Calculated properties

[DD-RSH-CAM] wurtsalt ZnZrN2 (space group P3m1), N vacancy, site 1c at 2/3 1/3 0.19 (remark: further charges may be stable): (+3/+2) triple donor level above the valence band = 0.75 eV, (+3/+2) triple donor level below the conduction band = 2.64 eV, (+2/+1) double donor level above the valence band = 0.91 eV, (+2/+1) double donor level below the conduction band = 2.48 eV, (+1/0) donor level above the valence band = 2.76 eV, donor ionization energy (+1/0) = 0.63 eV
[r²SCAN] CaVGe3 (space group P63/mmc): electronic density of states at the Fermi level N(EF) = 0.38 per eV per atom
[r2SCAN+U] monoclinic WTl4F7 (space group C2/m): thallium 6s occupation number per atom = 1.8, barycentre of the filled part of the Tl 6s band referenced to the valence band edge Ev = -4.06 eV, thallium 6p occupation number per atom = 0.5, barycentre of the filled part of the Tl 6p band referenced to the valence band edge Ev = -4.35 eV, tungsten 5d occupation number per atom = 3.8, barycentre of the filled part of the W 5d band referenced to the valence band edge Ev = -2.50 eV
[r2SCAN+rVV10] monoclinic PtRu2N10H30Cl10 (space group C2/m): E_f = -0.61 eV per atom
[r²SCAN] monoclinic Co2Zr2Si (space group C2/c): interband imaginary permittivity ε″ at 0.5 eV = 78, interband imaginary permittivity ε″ at 0.75 eV = 55, interband imaginary permittivity ε″ at 1 eV = 41, interband imaginary permittivity ε″ at 1.25 eV = 34, interband imaginary permittivity ε″ at 1.5 eV = 30, interband imaginary permittivity ε″ at 2 eV = 24
[PBEsol] monoclinic TaZr2C2 (space group C2/c), partner: MgO(001), face: (1 0 -1): adhesion energy per unit area on MgO(001) calculated with PBEsol = 0.49 J/m^2, ratio of work of adhesion to work of cohesion for the interface with MgO(001) (DFT-PBEsol) = 0.12, interfacial energy γ_int on MgO(001) (PBEsol) = 2.63 J/m^2
[r2SCAN+rVV10 with HSE06 band edges] Co2FeAl(110) [Fm-3m] contact on CaTiO3(001) [Pnma] (remark: this method failed a lab check: a barrier's change between two metals on one substrate): n-type SBH = 0.348 eV, p-type SBH = 3.58 eV
[BEEF-vdW] tetragonal PtS (space group P42/mmc), [110]–[001] shear strain: +0.75%: lowest q = 0 optical phonon frequency ν_opt (minus sign if imaginary) = 100.6 1/cm
[r2SCAN+SOC] trigonal Zn2SrBaSiGe (space group P3m1): density of states within about 0.2 eV of the Fermi energy = 0.213 states/eV per atom
[r2SCAN+SOC] orthorhombic Pb3O4 (space group Pbam): Seebeck coefficient S (undoped, DOS scattering, 600 K) = 427 μV K⁻¹, Seebeck coefficient S (undoped, DOS scattering, 900 K) = 277 μV K⁻¹
[r2SCAN+SOC] monoclinic Y4C7 (space group P21/c) (remark: The undoped crystal's own electrons and holes change the coefficient by 10 μV/K or more up to 10¹⁹ per cm³ at 300 K, up to 10²⁰ at 600 K and up to 10²⁰ at 900 K, and the second set's often at heavier doping and lower temperature too. Those values, of which some even have their sign reversed, hang on the gap, and on giving electrons and holes the same relaxation time. r2SCAN usually makes a gap too narrow. HSE06 gives these bands a gap of 0.33 eV): undoped Seebeck coefficient along the third-best conducting direction at 300 K = -11 μV K⁻¹, undoped Seebeck coefficient along the third-best conducting direction at 600 K = 17 μV K⁻¹, undoped Seebeck coefficient along the third-best conducting direction at 900 K = 56 μV K⁻¹
[r²SCAN] Li3Cd2IrO6 (space group C2/m): minimum iridium–oxygen bond distance d_min = 1.98 angstrom, minimum lithium–oxygen bond distance d_min = 2.00 angstrom, minimum cadmium–oxygen bond distance d_min = 2.31 angstrom